Li2HgCl4 in Fd-3m by r2SCAN+rVV10 -> volume of the unit cell (Z = 8) 1200 Å³
PdAg3 in P-6m2 by r²SCAN -> volume of the unit cell 66.65 Å³, number of atoms in the cell 4, volume per atom 16.66 Å³